DFT results

SrCaNI (space group R-3m), (11-20) facet, t_film = 3.9 Å by PBEsol → surface energy σ 0.38 J m⁻²
HgPdP2O7 (space group C2/c), (001) facet by r2SCAN → surface energy σ 0.57 J m⁻²
BaSm2Te4 (space group Pnma), (201) facet by r2SCAN (remark: perhaps lowered by a distortion) → surface energy σ 0.55 J m⁻²
Sc2V2O7 (space group C2/m), (010) facet by r2SCAN+U+rVV10 → surface energy σ 1.13 J m⁻²
SrLaMgSbO6 (space group Pc), (111) facet by r2SCAN → surface energy σ 1.42 J m⁻²
TaNbMoMn (space group P4mm), (110) facet, t_film = 13.2 Å by MS0 (remark: doubtful: it includes the strain energy of another functional's geometry) → surface energy σ 2.87 J m⁻²
BaLa2MgO5 (space group Immm), (013) surface by r2SCAN → surface energy σ 0.82 J m⁻²
Li2La2Ge3 (space group Cmcm), (001) facet by r2SCAN → surface energy σ 0.92 J m⁻²
Ba4CaMgSi8B4O28 (space group Cm), (010) facet by r2SCAN (remark: perhaps lowered by a distortion) → surface energy σ 1.19 J m⁻²
half-Heusler TiPtGe (space group F-43m), (100) surface by r2SCAN → surface energy σ 2.17 J m⁻²
Y6N5F (space group C2/m), (010) facet, t_film = 15.5 Å by HSE12s (remark: doubtful: it includes the strain energy of another functional's geometry) → surface energy σ 2.58 J m⁻²
half-Heusler LiMgSb (space group F-43m), (110) surface by r2SCAN+rVV10 → surface energy σ 0.66 J m⁻²
pyrite-type RuSe2, (100) facet, Se-terminated, with Ru beneath by r2SCAN → surface energy σ 1.06 J m⁻²
TiTa2Ru4Al (space group P4/mmm), (110) surface, 8.7 Å film by HSE06 (remark: doubtful: it includes the strain energy of another functional's geometry) → surface energy σ 2.55 J m⁻²
Si2CSn (space group Fmm2), (100) facet, t_film = 16.5 Å by PBEsol → surface energy σ 1.03 J m⁻²
Na2FeN2 (space group Ibam), (121) facet by PBEsol → surface energy σ 0.45 J m⁻²
SrSi6N8 (space group Imm2), (110) facet, terminated by half a plane of Sr, with N beneath by r2SCAN → surface energy σ 1.97 J m⁻²
PbSn3 (space group P-4m2), (102) surface by r2SCAN+rVV10 → surface energy σ 0.66 J m⁻²
PrIrGe (space group Pnma), (010) facet, t_film = 4.4 Å by GAM (remark: doubtful: it includes the strain energy of another functional's geometry) → surface energy σ 0.68 J m⁻²
AgCoTe4 (space group C2/m), (001) facet, terminated by half a plane of Ag, with Te beneath by r2SCAN+rVV10 → surface energy σ 0.67 J m⁻²
Mg2RhCu3 (space group R-3m), (11-26) facet by r2SCAN → surface energy σ 1.54 J m⁻²
Mo4BS8Br3 (space group P-6), (0001) surface by r2SCAN+D3 → surface energy σ 0.14 J m⁻²
BaOsFeO6 (space group P312), (11-20) facet, t_film = 10.2 Å by r2SCAN (remark: doubtful: the reference from which the result counts may be unsound) → surface energy σ 0.32 J m⁻²
LaPd6Te2 (space group I4mm), (100) facet, t_film = 8.2 Å by PBEsol → surface energy σ 1.03 J m⁻²